Calculated properties

Task: estimate the r²SCAN+rVV10 result for amorphous Si–C (22 at.% Si and 78 at.% C, ρ = 2.014 g/cm³) (remark: a learned potential made the glass).
Answer: pressure -3.6 GPa

Q: What does PET-OMat-S (machine-learned potential) give for Ca2IrZnC in P4/mmm, No. 123?
A: The bulk modulus is 73 GPa.

Task: estimate the r²SCAN+rVV10 result for amorphous Ga32Sn30Zn21Zr17 oxide (remark: a learned potential made the glass).
Answer: density 5.77 g/cm³

Q: What does r2SCAN give for Sc2VO4(AsO4) in I-4m2, No. 119 (T = 300 K)?
A: The median free path (heat carriers) is 7.7 nm, the median speed (heat carriers) is 3.0 km/s and the median lifetime (heat carriers) is 2.0 ps.

Task: estimate the r2SCAN result for La2Ir3AgAs4 in P-4m2, No. 115.
Answer: theoretical band gap with spin-orbit coupling 0.00 eV

Task: estimate the HSEsol result for NaMgSb in P4/nmm, No. 129.
Answer: magnetic moment 0.00 μB/atom

Task: estimate the HSE06 + spin-orbit coupling result for holes in α-TiNI in Pmmn.
Answer: highest power factor over relaxation time (with a coefficient of at least 100 microvolt per K, 300 K) 3.6 ×10¹⁰ W/(m K² s) and highest power factor over relaxation time (with a coefficient of at least 100 microvolt per K, 600 K) 45 ×10¹⁰ W/(m K² s)

Task: estimate the r²SCAN+rVV10 result for Sr4Te3Se in P2/c.
Answer: energy above hull 16 meV/atom, cohesive energy 4.36 eV/atom, density 4.77 g/cm³ and formation energy with spin-orbit coupling -2.105 eV/atom

Q: What does r²SCAN+rVV10 give for Bi4O5S in Pbcn?
A: The theoretical band gap is 1.65 eV.

Q: What does r2SCAN give for ZnBeSi2N4 in I-4, No. 82?
A: The mean on site force constant (Zn) is 223 N/m, the mean on site force constant (Be) is 166 N/m, the mean on site force constant (Si) is 558 N/m and the mean on site force constant (N) is 395 N/m.

Q: What does r²SCAN+rVV10 give for CaIn2SnBr6 in R3, No. 146?
A: The electron mass (in the ab plane) is 1.9 m_e and the electron mass (along c) is 0.82 m_e.

Task: estimate the MACE-MPA-0 (machine-learned potential) result for MnRhCoAl in P-42m, No. 111.
Answer: bulk modulus 185 GPa

Task: estimate the HSE06 result for the Sn_Ga–S_O complex in monoclinic gallium sesquioxide (remark: shallow levels aren't counted).
Answer: lowest stable charge 1 e

Task: estimate the r2SCAN result for LaNiCuGaSn in P4/nmm, No. 129.
Answer: absorption of a small sphere in water (400 to 700 nm) 21 μm²/μm³ and absorption of a small sphere in water (700 to 1350 nm) 6.5 μm²/μm³

Q: What does r²SCAN+U and HSE06 give for Fe3Al2Si3O12 in Cc?
A: The static dielectric constant is 13.0.

Q: What does MACE-MPA-0 (machine-learned potential) give for Hf3ZrN4 in Cmmm, No. 65?
A: The formation energy is -1.80 eV/atom.